{"compound": "monoclinic Rb5O2", "space_group": "C2/c", "method": "r2SCAN+rVV10", "conventional cell volume [Å³]": 1121, "number of formula units Z": 4}
{"compound": "orthorhombic Zn3Pd2NiSc6", "space_group": "Cmmm", "method": "MACE-MPA-0 (machine-learned potential)", "conventional cell volume (24 atoms) [Å³]": 432.8, "volume per atom [Å³]": 18.03}
{"compound": "rhombohedral PbRbK3P2", "space_group": "R3m", "method": "rSCAN", "conventional cell volume (hexagonal axes, 21 atoms) [Å³]": 837.0}
{"compound": "trigonal In2CuPd", "space_group": "P-3m1", "method": "r²SCAN", "conventional cell volume (Z = 1) [Å³]": 78.05}
{"compound": "tetragonal scheelite bismuth orthovanadate", "method": "GGA-PBEsol", "conventional cell volume [Å³]": 302.3, "number of formula units Z": 4}
{"compound": "trigonal Hf2ScN3", "space_group": "P-3m1", "method": "SOGGA", "conventional cell volume (Z = 1) [Å³]": 67.20}
{"compound": "hexagonal AlGa2As3", "space_group": "P63mc", "method": "MACE-MPA-0 (machine-learned potential)", "conventional cell volume [Å³]": 283.7, "number of atoms in the cell": 12, "volume per atom [Å³]": 23.64}
{"compound": "LiAgSi2", "space_group": "P-6m2", "method": "optPBE-vdW", "conventional cell volume (4 atoms) [Å³]": 126.2}
{"compound": "ThMnSi2", "space_group": "Cmcm", "method": "r²SCAN", "conventional cell volume (16 atoms) [Å³]": 295.2}
{"compound": "orthorhombic CuLuBaS2Se", "space_group": "Cmcm", "method": "PET-OMat-S (machine-learned potential)", "conventional cell volume (24 atoms) [Å³]": 576.9}
{"compound": "rhombohedral barium titanium oxide", "method": "LDA", "conventional cell volume (hexagonal axes) [Å³]": 186.7, "number of formula units Z": 3, "volume per atom [Å³]": 12.45}
{"compound": "triclinic Sn2GeSiO8", "space_group": "P-1", "method": "r2SCAN+D3(BJ)", "conventional cell volume (12 atoms) [Å³]": 121.4, "volume per atom [Å³]": 10.11}
{"compound": "trigonal Al2VTi3N2", "space_group": "P3m1", "method": "PET-MAD-S 1.6 (machine-learned potential)", "conventional cell volume (Z = 1) [Å³]": 101.7}
{"compound": "orthorhombic Ni3CrB4", "space_group": "Pmc21", "method": "r²SCAN", "conventional cell volume [Å³]": 128.6, "number of formula units Z": 2, "volume per atom [Å³]": 8.040}
{"compound": "tetragonal Ni4Pt2Co2Si3Ge", "space_group": "I4mm", "method": "PET-OMat-S (machine-learned potential)", "conventional cell volume (24 atoms) [Å³]": 297.5}
{"compound": "orthorhombic Al2NiSi", "space_group": "Pnma", "method": "r²SCAN", "conventional cell volume [Å³]": 222.2, "number of formula units Z": 4}
{"compound": "alpha-germanium", "method": "GGA-PBE", "conventional cell volume [Å³]": 191.1, "number of atoms in the cell": 8}
{"compound": "RbNaCd3S4", "space_group": "Cm", "method": "r2SCAN+rVV10", "conventional cell volume (Z = 2) [Å³]": 473.8}
{"compound": "tetragonal Mn2Rb3Cl7", "space_group": "I4/mmm", "method": "GGA-PBE", "conventional cell volume (24 atoms) [Å³]": 681.6}
{"compound": "monoclinic GaInPAs", "space_group": "Pm", "method": "LDA", "conventional cell volume [Å³]": 281.8, "number of formula units Z": 3}
{"compound": "orthorhombic AlIn2BP4", "space_group": "Amm2", "method": "GGA-PBEsol", "conventional cell volume [Å³]": 323.0, "number of atoms in the cell": 16}
{"compound": "CaAg2In", "space_group": "Fm-3m", "method": "rSCAN", "conventional cell volume (16 atoms) [Å³]": 344.0}
{"compound": "CrRh4Ge2", "space_group": "R-3m", "method": "r²SCAN", "conventional cell volume (hexagonal axes) [Å³]": 304.9, "number of formula units Z": 3, "volume per atom [Å³]": 14.52}
{"compound": "B20 cobalt monosilicide", "space_group": "P213", "method": "optB86b-vdW", "conventional cell volume (Z = 4) [Å³]": 86.16, "volume per atom [Å³]": 10.77}